Computed values

Calculations on CuSrGe3 (space group #107) with PBEsol with the coupling to phonons yield a Sommerfeld coefficient γ of 4.02 mJ/(mol K²).

Calculations on VMnMgO4 (space group #74) with r²SCAN yield a volume of 11 Å³ per atom.

With r²SCAN+U, we obtain for V2FeSbO8 (space group #71) a largest atomic moment of 4.00 μB, a magnetisation of 0.00 T and a lead of parallel spins over the best other order of -25 meV per magnetic atom.

With anisotropic Eliashberg theory in PBEsol, we obtain for Al2AgLi (space group #123) a superconducting temperature by anisotropic Eliashberg theory of 0.2 K.

With HSE, we obtain for Pd2LiRb3O4 (space group #10) a calculated least direct gap of 2.60 eV.

With PET-OMat-S (machine-learned potential), we obtain for MoP (space group P-6m2) (+3% biaxial strain in the (10-10) plane) a lowest optical phonon at the zone centre (negative if imaginary) of 323.6 cm⁻¹.

With r²SCAN+rVV10, we obtain for ordered BiBr1.5Cl1.5 (space group #147) a highest vibration at Γ, without the longitudinal shift of 277 cm⁻¹, a strongest Raman line between 120 and 400 cm⁻¹ of 184 cm⁻¹, a scattering efficiency of the strongest Raman line between 120 and 400 cm⁻¹ of 2240.2 10⁻⁹ per cm and steradian, a scattering efficiency of all the Raman lines between 120 and 400 cm⁻¹, longitudinal ones aside of 4747.4 10⁻⁹ per cm and steradian and a share of the strongest Raman line between 120 and 400 cm⁻¹ in the spectrum's area of 35 %.

With r²SCAN+D4, we obtain for PTeBr9 (space group #46) a density of 3.89 g/cm³ and an energy above competing phases of -4 meV/atom.